DFT results

CuAlSn2P4 (I-4) | r2SCAN | E_f -0.3 eV per atom
tetragonal Al2GeSe (I-42d, no. 122), Se-on-Ge antisite, in the growth limit that most favours this defect | r2SCAN with HSE06 band edges (remark: further charges may be stable) | energy of defect formation with the Fermi level at the gap centre 1.07 eV